Computed values

LDA run on Pt1 S2 Se1 Sn1 Te1 [Cm, #8] (remark: doubtful: it includes the strain energy of another functional's geometry) finished: formation energy referenced to the Cm phases of Pt2S2SeTe and Sn2S2SeTe = -34.18 meV per atom